Computed values

ScTiAg₂ (Pmma, orthorhombic) by DFT (PBEsol) -> unit cell volume 143.8 Å³, number of atoms in the cell 8
PdNi₃Si₈ (Cmmm, orthorhombic) by MACE-MPA-0 (machine-learned potential) -> unit cell volume (Z = 2) 342.5 Å³
Ba₂AlNbO₆ (barium aluminum niobate) (Fm3̄m, cubic) by rSCAN -> unit cell volume 509.9 Å³, number of formula units Z 4
rhombohedral antimony tritelluride (R3̄m, rhombohedral) by r²SCAN+rVV10 -> unit cell volume (hexagonal axes) 492.6 Å³, number of formula units Z 3
In2S3 (I41/amd) by r2SCAN meta-GGA -> unit cell volume 1925 Å³, number of atoms in the cell 80
V6Cr2Mo3In (Immm) by CHGNet 0.3.0 (machine-learned potential) -> unit cell volume 340.6 Å³, number of formula units Z 2, volume per atom 14.19 Å³
RbNiCl₃ (rubidium nickel trichloride) (P6₃/mmc, hexagonal) by optB88-vdW (remark: not the ground state) -> unit cell volume 241.6 Å³, number of atoms in the cell 10, volume per atom 24.16 Å³
Pd₅Al₂Si (Pbam, orthorhombic) by DFT-LDA -> unit cell volume 218.6 Å³, number of atoms in the cell 16, volume per atom 13.66 Å³
MgCdBe₂Se₄ (P3m1, trigonal) by SevenNet-l3i5+D3(BJ) (machine-learned potential) -> unit cell volume 173.3 Å³, number of atoms in the cell 8
Mg₃Zn₃Se₄O₂ (R32, rhombohedral) by PBEsol+D3 -> unit cell volume (hexagonal axes) 693.9 Å³, number of formula units Z 3
Al₂PSb (Cm, monoclinic) by SevenNet-l3i5 (machine-learned potential) -> unit cell volume (16 atoms) 404.9 Å³, volume per atom 25.31 Å³
zincblende SiGe by rSCAN -> unit cell volume (8 atoms) 170.4 Å³